With DFT-r2SCAN, we obtain for the Cu-Au-Zn compound CuAuZn6 (space group #2) a stiffness matrix element C11 of 152 GPa, a stiffness matrix element C12 of 81.7 GPa, a stiffness matrix element C13 of 82.2 GPa, a stiffness matrix element C22 of 151 GPa, a stiffness matrix element C23 of 83.4 GPa and a stiffness matrix element C33 of 149 GPa.

With DFT-r2SCAN, we obtain for Zr2Ni3Pt3 (space group Pmmm) a stiffness matrix element C11 of 299 GPa, a stiffness matrix element C12 of 161 GPa, a stiffness matrix element C13 of 164 GPa, a stiffness matrix element C22 of 329 GPa, a stiffness matrix element C23 of 158 GPa and a stiffness matrix element C33 of 320 GPa.

With DFT-r2SCAN, we obtain for GdPt3 (space group Pm-3m) a stiffness matrix element C11 of 253 GPa, a stiffness matrix element C12 of 146 GPa and a stiffness matrix element C44 of 86.1 GPa.

With DFT-r2SCAN, we obtain for Sr2AgGeSi2 (space group #69) a stiffness matrix element C44 of 34.0 GPa, a stiffness matrix element C55 of 56.6 GPa and a stiffness matrix element C66 of 32.8 GPa.

With DFT-r2SCAN, we obtain for BaCu2(AsO4)2 (space group P-1) a stiffness matrix element C24 of 10.1 GPa, a stiffness matrix element C25 of 7.9 GPa, a stiffness matrix element C26 of 10.5 GPa, a stiffness matrix element C34 of 38.2 GPa, a stiffness matrix element C35 of 1.4 GPa and a stiffness matrix element C36 of 0.9 GPa.

Calculations on the Ca-Pt-Al-Sn compound Ca2Pt2AlSn3 (space group #8) with DFT-r2SCAN yield a stiffness matrix element C44 of 68.9 GPa, a stiffness matrix element C55 of 38.8 GPa, a stiffness matrix element C66 of 39.1 GPa, a stiffness matrix element C15 of -6.7 GPa, a stiffness matrix element C25 of -1.0 GPa and a stiffness matrix element C35 of -3.4 GPa.

With DFT-r2SCAN, we obtain for the samarium molybdenum carbide Sm2Mo2C3 (space group #12) a stiffness matrix element C46 of 13.0 GPa.

With DFT-r2SCAN, we obtain for the calcium indium nitride Ca2InN2 (space group #12) a stiffness matrix element C46 of 11.8 GPa.